When MgCoGa (space group I4mm) (on the lattice of MgRuGa) is calculated with DFT (PBEsol), the density of states within about 0.2 eV of the Fermi level is 0.579 states/eV per atom, the mean Fermi velocity is 3.915 10⁵ m/s, the spin polarisation near the Fermi level is -7.15 % and the largest spin moment on one atom is 0.714 μB.
We ran DFT (PBEsol) on Er3InO (space group Pm-3m) (remark: doubtful) and found that its density of states within about 0.2 eV of the Fermi level is 2.602 states/eV per atom.
When Zr2Se (space group P63/mmc) (+1.5% biaxial strain in the (11-20) plane, other dimensions held) is calculated with TM, the density of states within about 0.2 eV of the Fermi level is 0.559 states/eV per atom, the energy relative to the unstrained cell is 8.305 meV/atom and the mean in-plane stress, positive in tension is 4.028 GPa.
When tetrapalladium sulfide (Pd4S) (space group P-421c) (+1% uniaxial strain along [110]) is calculated with r²SCAN+D3(BJ), the density of states within about 0.2 eV of the Fermi level is 0.490 states/eV per atom, the energy relative to the unstrained cell is 0.579 meV/atom and the uniaxial stress, positive in tension is 1.291 GPa.
When TiPt3Al5 (space group Imm2) is calculated with DFT (LDA), the density of states within about 0.2 eV of the Fermi level is 0.596 states/eV per atom.
When CaGe2Si2 (space group P63/mmc) is calculated with DFT (r2SCAN) (remark: doubtful), the density of states within about 0.2 eV of the Fermi level is 0.272 states/eV per atom.
We ran AM05 on BaCa2Sn4 (space group Immm) and found that its density of states within about 0.2 eV of the Fermi level is 0.469 states/eV per atom.
We ran MS2 on HfTaSi (space group P4/nmm) and found that its density of states within about 0.2 eV of the Fermi level is 0.404 states/eV per atom.